Simulation summary

We ran r²SCAN with HSE06's shift on amorphous Ge18S82 (remark: a learned potential made the glass) and found that its refractive index at a wavelength of 1550 nm is 2.055.
We ran r²SCAN with HSE06's shift on a-As-Se-S-Ge (31 at.% Se, 19 at.% S and 18 at.% Ge, balance As) (remark: a learned potential made the glass) and found that its refractive index at a wavelength of 1550 nm is 2.727.
We ran r²SCAN with HSE06's shift on amorphous Ga26Te38Se36 (remark: a learned potential made the glass) and found that its refractive index at a wavelength of 1550 nm is 3.371.